DFT results

At the r2SCAN level, Cd₈Pb (I4/mmm, No. 139) shows a theoretical band gap of 0.00 eV.
According to PBEsol, MgZn₃Se₄ (Pmm2, No. 25) has a volume of 23.3 Å³/atom.
At the r2SCAN level, Be₃Al₂Si₆O₁₈ beryl (at T = 600 K) shows a frequency below which heat is carried in 100 nm grains (50%) of 107 cm-1 and a frequency below which heat is carried in 100 nm grains (90%) of 331 cm-1.
According to PET-MAD-S 1.6 (machine-learned potential), Nb₅Ag (Cmmm, No. 65) has a bulk modulus of 141 GPa.
At the r2SCAN level, Sc₆Ru₅Al (Immm, No. 71) shows a states at the Fermi level of 0.38 per eV per atom.
According to MACE-MPA-0 (machine-learned potential), CuAgIn₂Se₂Te₂ (P1, No. 1) (shear strain of +1.5% between the [010] and [100] directions) has a lowest optical phonon at the zone centre (negative if imaginary) of 39.94 cm⁻¹.
At the EAM (force field) level, Pd2CuAl3 (P-3m1) shows an elastic constant C11 of 94.78 GPa, an elastic constant C12 of 66.88 GPa, an elastic constant C13 of 49.64 GPa, an elastic constant C33 of 139.3 GPa and an elastic constant C44 of -5.04 GPa.
According to MACE-MPA-0 (machine-learned potential), TaPt₆Al (P4/mmm, No. 123) has a shear modulus (Hill average) of 93.64 GPa, a Young's modulus (Hill average) of 250.4 GPa, an elastic constant C11 of 365.2 GPa, an elastic constant C12 of 204.4 GPa, an elastic constant C13 of 204.9 GPa and an elastic constant C33 of 348.7 GPa.